Al3Ta4 (P6/mmm, #191) was studied in PBEsol, where its cell volume V equals 114.4 Å³, its number of atoms in the cell equals 7 and its volume per atom equals 16.35 Å³.
GeO4Ti (Pnc2, #30) was studied in PBE, where its cell volume equals 120.3 Å³, its number of formula units Z equals 2 and its volume per atom equals 10.03 Å³.